Calculated properties

AMSET without the carriers' screening of phonons (r²SCAN's bands fitted to HSE06's, with spin-orbit coupling) run on CaY2Te4 (P2/m, monoclinic) finished: relative contribution of polar optical phonons to hole scattering in the pure crystal at 600 K = 98 %, thermoelectric power factor (PF) anisotropy ratio, best/worst axis, with hole doping optimized for the best axis (AMSET, T = 600 K) = 1.9, peak thermoelectric power factor (PF) for holes along the most favorable axis calculated with AMSET at 600 K = 8.0 μW/(cm K²), AMSET electrical conductivity at 600 K for a hole concentration of 10¹⁹ cm⁻³ = 27 S/cm, hole mobility at p = 10¹⁹ cm⁻³ and 600 K (AMSET) = 17 cm2/V·s
DFT (r2SCAN) run on Nb6MoMn (Fmmm, orthorhombic) finished: a = 6.396 Å, lattice parameter b = 6.402 Å, c lattice constant = 13.07 Å, crystallographic density D_x = 8.792 g/cm^3, ⟨d_NN⟩ = 2.766 Å
r²SCAN+rVV10 run on TcIn26P26Se (F-43m, cubic) finished: largest atomic magnetic moment = 2.68 μ_B, saturation magnetic polarisation J_s = 0.04 T
DFT (LDA) run on (110) Zr5Ti4Ir4 surface (I4/m, tetragonal), 14.9 Å thick layer finished: density of electronic states g(E) within roughly 0.2 eV on either side of the Fermi level = 1.128 states/eV per atom
r²SCAN+U run on Ba3MnPu2O9 (P321, trigonal) finished: ΔE_f = -3.05 eV per atom
DFT-PBEsol run on Y4N2BrCl5 (Cm, monoclinic) finished: CBM effective mass = 1.41 m_e
PET-OMAD-S (machine-learned potential) run on CaAg2Ga3 (P6/mmm, hexagonal) finished: volume per atom = 18.7 A^3/atom
hybrid DFT (HSE06) run on CsCdTlF4 (I4mm, tetragonal), with the lattice vectors of CsMgTlF4 finished: computed band gap = 4.83 eV